{"formula": "In₅PdCa", "sg": "P4/mmm", "xc": "r2SCAN", "net magnetic moment [μB/formula unit]": 0.00}
{"formula": "MoNbSi₄", "sg": "P2", "xc": "r2SCAN", "magnetic moment per formula unit [μB]": 0.00}